First-principles data

Ag2CdZn3Ga2S8 (P1, #1), 300 K | r2SCAN meta-GGA | ω at 50% κph accumulation: 28 cm⁻¹ | ω at 90% κph accumulation: 92 cm⁻¹
CsSbO2 (C2/c), at 300 K | r2SCAN meta-GGA | ω at 50% κph accumulation: 43 cm⁻¹ | ω at 90% κph accumulation: 329 cm⁻¹
Tm2OS2 (P21/c), at 300 K | r2SCAN meta-GGA | ω at 50% κph accumulation: 43 cm⁻¹ | ω at 90% κph accumulation: 127 cm⁻¹
Sr3Mn2O7 (I4/mmm, #139), 300 K | r2SCAN+U | ω at 50% κph accumulation: 83 cm⁻¹ | ω at 90% κph accumulation: 344 cm⁻¹